DFT results

compound  symmetry  theory  basal spacing of the crystal [angstrom]  closest interlayer contact distance [angstrom]
InAlS3  Cmc2_1, No. 36  r²SCAN+rVV10  9.64  3.78
FeNbTe5  P2_1/m, No. 11  r²SCAN+rVV10  9.15  3.72
SiSe2 (silicon diselenide)  P2_1/c, No. 14  r²SCAN+rVV10  5.99  3.58